Crystal & Symmetry & Functional & Result \\
\hline
Mn1 Pt3 & No. 123 & r2SCAN & unit cell volume (Z = 1) 59.89 Å³ \\
As2 Sr1 Zn2 & No. 164 & MACE-MPA-0 (machine-learned potential) & unit cell volume (Z = 1) 115.2 Å³; volume per atom 23.04 Å³ \\
Cd6 F1 N1 Si1 Sn1 & No. 216 & PET-MAD-S 1.6 (machine-learned potential) & unit cell volume (40 atoms) 801.2 Å³ \\
Al1 Ca2 O4 & No. 139 & LDA & cell volume (Z = 2) 154.0 Å³; volume per atom 11.00 Å³ \\
SnV2(P2O7)2 & P1 & r²SCAN+U & cell volume V (21 atoms) 262.1 Å³ \\
As1 Sn3 Te2 & No. 139 & PBEsol & unit cell volume (Z = 2) 339.6 Å³ \\
As2 Ba1 Ca1 Mg1 & No. 36 & r²SCAN+rVV10 & unit cell volume (Z = 4) 558.0 Å³; volume per atom 27.90 Å³ \\
Nd1 O4 Pt2 & No. 88 & r²SCAN+rVV10 & unit-cell volume 352.5 Å³; number of formula units Z 4 \\